Calculated properties

Calculations on β-cristobalite SiO2 in I-42d with HSE06@PBE yield a theoretical electronic band gap of 7.7 eV. In the lab, SiO2 (hexagonal, P3121) shows a band gap of 8.9 eV (direct).